Calculated properties

- LiCaN (Pnma): MACE-MPA-0 (machine-learned potential) volume of the unit cell 170.8 Å³, number of atoms in the cell 12, volume per atom 14.23 Å³
- C₁₄H₁₁Cl₃N₄O₂ (P1̄, no. 2): r²SCAN+rVV10 volume of the unit cell 721.5 Å³, number of formula units Z 2, volume per atom 10.61 Å³
- MgZn₄SSe₄ (R3m, no. 160): PBEsol volume of the unit cell (hexagonal axes) 671.9 Å³, number of formula units Z 3
- CsYbBr3 (Pm-3m): PBEsol (remark: doubtful: two programs disagree under PBEsol) volume of the unit cell (Z = 1) 174.4 Å³
- Cs₂K₅O₂I₃ (I4/mmm, no. 139): r²SCAN+rVV10 volume of the unit cell (24 atoms) 831.6 Å³
- Ag₂VI₃O₁₁ (Pbca, no. 61): RPBE (remark: it relaxed far from the starting structure) volume of the unit cell 2948 Å³, number of formula units Z 8
- CaZnSSe (P6₃mc, no. 186): vdW-DF-C09 volume of the unit cell (8 atoms) 214.4 Å³
- Zn₄SnSi₃P₈ (C2, no. 5): HSE06 volume of the unit cell (32 atoms) 637.7 Å³
- ScZrN2 (C2/m): r2SCAN volume of the unit cell (8 atoms) 93.57 Å³
- GdRh2 (Fd-3m): PBE+D3 volume of the unit cell (Z = 8) 418.8 Å³, volume per atom 17.45 Å³
- fcc tantalum metal: revPBE volume of the unit cell 76.21 Å³, number of atoms in the cell 4, volume per atom 19.05 Å³
- CrSnSe₂ (P1, no. 1): r2SCAN volume of the unit cell (8 atoms) 200.4 Å³
- Mn₃Sb (P6₃/mmc, no. 194): r2SCAN volume of the unit cell (8 atoms) 132.2 Å³
- L12 NbRh₃: MACE-MPA-0 (machine-learned potential) volume of the unit cell (Z = 1) 59.82 Å³
- Rb₄Cu₂Fe₄O₉ (P1̄, no. 2): r²SCAN+rVV10 volume of the unit cell (19 atoms) 330.2 Å³
- Li₂AlF₅ (Cmcm, no. 63): r2SCAN volume of the unit cell 343.4 Å³, number of atoms in the cell 32
- NiHPO₄·3H₂O (P1, no. 1): r²SCAN+U+rVV10 volume of the unit cell (Z = 1) 130.9 Å³
- FeCo₂B (I4̄, no. 82): PBE volume of the unit cell (Z = 8) 301.8 Å³, volume per atom 9.430 Å³
- Sc₂Pd₂Pb (P4/mbm, no. 127): r2SCAN volume of the unit cell 194.7 Å³, number of atoms in the cell 10, volume per atom 19.47 Å³
- PbZn3S3Te (P3m1): HSE06 volume of the unit cell (Z = 1) 203.8 Å³, volume per atom 25.47 Å³
- Cu₇Zr₁₆N₁₆Se₁₂ (Pm, no. 6): r2SCAN volume of the unit cell 792.5 Å³, number of atoms in the cell 51, volume per atom 15.54 Å³
- zero-dimensional perovskite Cs4PbBr6 (R-3c): AM05 volume of the unit cell (hexagonal axes, 66 atoms) 2931 Å³, volume per atom 44.41 Å³
- Y₃InN (Pm3̄m, no. 221): LDA volume of the unit cell (Z = 1) 104.3 Å³, volume per atom 20.86 Å³
- hexagonal SrNiO3 (P63/mmc): PET-OMAD-S (machine-learned potential) volume of the unit cell 117.0 Å³, number of atoms in the cell 10